Calculated properties

MnMg₂AsO₆ in No. 1, for T = 600 K by r²SCAN+U → frequency at which the normalised accumulated lattice thermal conductivity for 100 nm crystallites reaches 50% 118 1/cm, frequency at which the normalised accumulated lattice thermal conductivity for 100 nm crystallites reaches 90% 289 1/cm
gold difluoride in No. 64 by r²SCAN+rVV10 → effective mass of electrons 2.20 m₀
Li₂BH₆N(112̄0) slab in No. 148, H-terminated, with 2 H and Li beneath by r2SCAN meta-GGA → surface relaxation Δz of the outer H atoms (relative to the slab center, outward positive) 0.03 Å
ZnAg₂Ba in No. 160 by r2SCAN meta-GGA → DOS at E_F 0.50 per eV per atom
Sn₂AuAgSb₂ in No. 115 by DFT (PBEsol) → θ_D from the mean sound velocity 103.4 K
lithium orthotantalate in No. 13 by r2SCAN meta-GGA → electron effective mass m_n* (density of states) 7.7 m₀, N_c at room temperature 5.4e+20 cm⁻³, energy separation to the next conduction band 0.00 eV, effective mass of a hole (m*_h) 4.3 m₀, hole density-of-states effective mass 5.5 m₀, effective density of states for holes at room temperature 3.3e+20 cm⁻³
Sn₂NaI₄Br in No. 63 by r2SCAN meta-GGA → volume per atom 43.2 Å3/atom
Bi₂AgY(1 0 1) slab in No. 129, Bi-terminated, with AgBi beneath by r²SCAN+rVV10 → surface energy 0.90 J/m²
Sn₂PtMg₈ in No. 71 by r2SCAN meta-GGA → average QTAIM atomic volume of Mg 7.9 Å^3, average QTAIM atomic volume of Pt 61.4 Å^3, average QTAIM atomic volume of Sn 55.3 Å^3
Sc2Ti6O in P-3m1 by r2SCAN meta-GGA → bulk modulus K 107 GPa
SnRhAuS₃ in No. 63, for T = 300 K by r2SCAN meta-GGA → median phonon mean free path for heat conduction 7.6 nm, median heat-carrier speed 1.9 km/s, τ_median of heat-conducting phonons 4.4 ps
Sn3Si2 in Imm2, -1% uniaxial strain along [010] by DFT (PBEsol) → frequency of the lowest Γ-point optical mode (negative values denote imaginary frequencies) 34.78 1/cm
Ru₅Mo₃ in No. 187 by PET-OMAD-S (machine-learned potential) → frequency of the lowest Γ-point optical mode (negative values denote imaginary frequencies) 50.41 1/cm
zirconium aluminum oxide glass (Al/(Zr+Al) = 0.36) by r²SCAN with HSE06's shift (remark: a learned potential made the glass) → calculated Tauc optical gap 5.319 eV, optical constant n at 633 nm 2.051
TaLaN₃ in No. 12 by r2SCAN meta-GGA → 2p orbital population per N atom (occupied states) 3.9, DOS-weighted average of E − E_VBM over occupied N 2p states -3.45 eV
SiAs₄Se₈ in No. 216 by r²SCAN and r²SCAN+rVV10 → largest linear electro-optic coefficient 1.87 pm/V, maximum electro-optic figure of merit n³r 87.8 pm/V, maximum n³r/ε with ε along the applied field 3.21 pm/V, refractive index 3.61